We ran SevenNet-l3i5+D3(BJ) (machine-learned potential) on SnS₂O₆ (P3̄m1) and found that its cell volume V is 132.7 Å³ and its number of formula units Z is 1.
When Pd4Be3P (I4/mmm) is calculated with r²SCAN, the cell volume V (Z = 4) is 417.3 Å³.
When Co₃Th₄Sb₈ (P4̄m2) is calculated with r2SCAN+rVV10, the cell volume V is 368.1 Å³, the number of formula units Z is 1 and the volume per atom is 24.54 Å³.
We ran PBEsol on TiOF₂ (R3̄) and found that its cell volume V (hexagonal axes, Z = 18) is 1257 Å³.
We ran r2SCAN+rVV10 on TiTeF₈ (P2₁/c) and found that its cell volume V is 606.8 Å³ and its number of atoms in the cell is 40.
When Ag2BrI (P4/mmm) is calculated with PBEsol, the cell volume V is 100.1 Å³ and the number of atoms in the cell is 4.
When SnGe₂SiO₈ (Imm2) is calculated with MACE-MPA-0 (machine-learned potential), the cell volume V is 239.7 Å³, the number of formula units Z is 2 and the volume per atom is 9.987 Å³.
When ordered In₀.₅Ga₁.₅SbBi (C2) is calculated with r²SCAN, the cell volume V (16 atoms) is 510.7 Å³.
We ran r²SCAN on ScCuSeS (C2/m) and found that its cell volume V is 313.4 Å³ and its number of atoms in the cell is 16.
When SiWO₅ (I4mm) is calculated with LDA, the cell volume V is 201.8 Å³ and the number of atoms in the cell is 14.
We ran PBEsol on Hf4Pt4TlInSb2 (I-4) and found that its cell volume V (24 atoms) is 503.9 Å³.
We ran PET-OMat-S (machine-learned potential) on ordered NiGe₀.₅Si₀.₅ (P2₁) and found that its cell volume V (8 atoms) is 98.64 Å³ and its volume per atom is 12.33 Å³.
We ran r2SCAN+rVV10 on Na2GeAs2 (Ibam) and found that its cell volume V (Z = 4) is 494.4 Å³.
We ran PBEsol on W2Mo3N5 (P-6m2) and found that its cell volume V is 100.1 Å³, its number of atoms in the cell is 10 and its volume per atom is 10.01 Å³.
We ran r2SCAN+U on TiGa₂Fe₈MgO₁₆ (I4̄2d) and found that its cell volume V is 1212 Å³, its number of atoms in the cell is 112 and its volume per atom is 10.82 Å³.
When ReLi₃O₅ (P1̄) is calculated with r²SCAN, the cell volume V (18 atoms) is 176.8 Å³.
When MoZr₂C₂ (P4/mbm) is calculated with SG4, the cell volume V (Z = 2) is 125.6 Å³ and the volume per atom is 12.56 Å³.
When RuAu₂Se₃ (C2/m) is calculated with r2SCAN+rVV10, the cell volume V (Z = 4) is 538.6 Å³.
We ran r²SCAN on ScCuRb₂Br₆ (Fm3̄m) and found that its cell volume V (40 atoms) is 1201 Å³.
When Ga₂GeTe (I4̄2d) is calculated with r²SCAN, the cell volume V (16 atoms) is 424.5 Å³.
We ran HSE06 on Ru₂CaO₅ (P4₂/mnm) and found that its cell volume V (32 atoms) is 372.5 Å³.
We ran PBE on Au₂Eu₂BaSb₂ (Immm) and found that its cell volume V (14 atoms) is 427.8 Å³ and its volume per atom is 30.56 Å³.
When NbTaYLaO₈ (C2) is calculated with PBEsol, the cell volume V (24 atoms) is 307.1 Å³.
We ran r²SCAN on Ni₂HfCaSb₂ (R3m) and found that its cell volume V (hexagonal axes) is 362.5 Å³ and its number of formula units Z is 3.
We ran revPBE+D3(BJ) on Cd4Te3Se (P-43m) and found that its cell volume V is 261.2 Å³, its number of atoms in the cell is 8 and its volume per atom is 32.64 Å³.
When PtTlSbO₆ (P312) is calculated with PBEsol, the cell volume V is 113.5 Å³ and the number of formula units Z is 1.
When GdGe₃₉SbTe₈Se₃₁ (P1) is calculated with r²SCAN, the cell volume V is 2062 Å³ and the number of formula units Z is 1.
We ran r²SCAN on ZrBr₂ (Fm3̄m) and found that its cell volume V (12 atoms) is 304.2 Å³ and its volume per atom is 25.35 Å³.
We ran MACE-MPA-0 (machine-learned potential) on Al₃Co₃NbTi (R3̄m) and found that its cell volume V (hexagonal axes) is 326.7 Å³ and its number of formula units Z is 3.
We ran r2SCAN+U on Fe3V2O8 (P1) and found that its cell volume V (13 atoms) is 132.3 Å³ and its volume per atom is 10.18 Å³.
When Mo₂Nb₂SiC₃ (P6₃/mmc) is calculated with r²SCAN, the cell volume V (16 atoms) is 193.1 Å³.
When CaB₆ (Pm3̄m) is calculated with PBEsol, the cell volume V (Z = 1) is 70.30 Å³ and the volume per atom is 10.04 Å³.